Simulation summary

B2 PdCu (space group Pm-3m) | DFT (r2SCAN) | unit cell volume (2 atoms): 26.46 Å³
CoFe (space group Imma, orthorhombic) | PET-OMat-S (machine-learned potential) | unit cell volume (Z = 4): 91.35 Å³
CsCaFeTe3 (space group Cmcm) | DFT (r2SCAN) | unit cell volume (Z = 4): 912.5 Å³ | volume per atom: 38.02 Å³
AlScGaN$_3$ (space group I4mm, tetragonal) | PET-OMAD-S (machine-learned potential) | unit-cell volume (Z = 2): 117.0 Å³
alpha-Sn (space group Fd-3m) | PET-OMat-S (machine-learned potential) | cell volume (8 atoms): 294.6 Å³
WCo5 (space group P-62m) | hybrid DFT (HSE06) (remark: doubtful) | cell volume: 74.92 Å³ | number of atoms in the cell: 6
YO$_2$ (space group C2/m, monoclinic) | PET-OMAD-S (machine-learned potential) | volume of the unit cell: 151.6 Å³ | number of atoms in the cell: 12
Mg2ZrRh4Ge (space group P4/mmm) | OFR2 | conventional cell volume (Z = 1): 118.4 Å³